DFT results

Within r2SCAN meta-GGA, Cu5Zn4Al [P4/m] is found to have an rms Fermi velocity of 12.25 10⁵ m/s, a Drude plasma frequency for E ∥ a of 8.36 eV, a ħω_p,b of 8.36 eV and a plasma frequency along the c axis of 8.04 eV.

Within r2SCAN meta-GGA, KBa2Nb4O12 [I4/mmm] is found to have an rms Fermi velocity of 5.04 10⁵ m/s, a Drude plasma frequency for E ∥ a of 2.74 eV, a ħω_p,b of 2.74 eV and a plasma frequency along the c axis of 2.87 eV.

Sc5SbSe4 [Immm] was studied in r2SCAN meta-GGA, where its rms Fermi velocity equals 5.53 10⁵ m/s, its Drude plasma frequency for E ∥ a equals 4.57 eV, its ħω_p,b equals 5.16 eV and its plasma frequency along the c axis equals 3.96 eV.

LuCu4In [F-43m] was studied in r2SCAN meta-GGA, where its rms Fermi velocity equals 5.11 10⁵ m/s, its Drude plasma frequency for E ∥ a equals 2.01 eV, its ħω_p,b equals 2.01 eV and its plasma frequency along the c axis equals 2.01 eV.

MgGa4Al3 [P4/mmm] was studied in r2SCAN meta-GGA, where its rms Fermi velocity equals 14.35 10⁵ m/s.

Within r2SCAN meta-GGA, Hf3Sn [P63/mmc] is found to have an rms Fermi velocity of 3.46 10⁵ m/s.